Calculated properties

formula & space group & case & method & surface energy per unit area [J m-2] \\
\hline
ScHfTaO6 & P42nm & (100) surface, 9.6 Å film & HSE06 & 1.22 \\